Calculated properties

When Au$_{2}$BiGe$_{2}$Sb in Pm, no. 6 (-1% uniaxial strain along [001]) is calculated with HSEsol (remark: doubtful: it relaxed to a cell whose proportions differ from the given one's by over 8%), the atomic volume is 22 Å3/atom. We ran r2SCAN on LiTiCoSn in F-43m and found that its n-type DOS effective mass is 8.7 m_e, its effective density of states in the conduction band at 300 K is 6.5e+20 cm^-3, its energy separation to the next conduction band is 0.29 eV, its valence-band hole effective mass is 1.4 m_e, its hole DOS effective mass is 6.1 m_e and its effective valence band density of states (300 K) is 3.8e+20 cm^-3. We ran r2SCAN on CTiV$_{2}$ in Cmcm, no. 63 and found that its atomic volume is 11 Å3/atom. When Ba3FeSbO7 in I4mm (at 300 K) is calculated with r2SCAN+U, the κ$_{L}$,a is 6.6 W m⁻¹ K⁻¹, the κ$_{L}$,b is 6.6 W m⁻¹ K⁻¹ and the LTC along the c-axis is 2.3 W m⁻¹ K⁻¹.